DFT results

Ga4SnS7 [Pc], Ga-on-Sn antisite (Ga_Sn) | r2SCAN with HSE06 band edges (remark: further charges may be stable) | (-/+) CTL above the VBM: 1.46 eV | (-/+) CTL below the CBM: 1.78 eV
Ag2RuF6 [P4/mnc] | r2SCAN | mean Bader effective charge Q_B of Ag: 0.84 e | mean Bader effective charge Q_B of Ru: 2.15 e | mean Bader effective charge Q_B of F: -0.64 e
Y2ZnGa [P4/mmm] | r2SCAN | mean Bader effective charge Q_B of Y: 1.47 e | mean Bader effective charge Q_B of Zn: -1.32 e | mean Bader effective charge Q_B of Ga: -1.62 e
Sc3BSn [Pm-3m] | PBEsol | isotropic shear modulus μ (Hill approximation): 73.04 GPa | Young's modulus E in the Hill approximation: 171.9 GPa | stiffness matrix element C11: 208.1 GPa | stiffness matrix element C12: 29.05 GPa | stiffness matrix element C44: 63.72 GPa | VRH Poisson's ratio: 0.177